Simulation summary

[r2SCAN+rVV10] Cl12 Cs4 Ge3 Zn1 in R3m, No. 160: conventional cell volume (hexagonal axes) = 1767 Å³, number of atoms in the cell = 60
[MACE-MPA-0 (machine-learned potential)] Ge2 Pd1 Si2 Zr1 in C2, No. 5: cell volume V (Z = 2) = 201.2 Å³
[DFT-r2SCAN] cristobalite-type BAsO4: volume of the unit cell (12 atoms) = 137.0 Å³
[DFT-HSE06] SrBON in P-1: conventional cell volume (Z = 6) = 307.9 Å³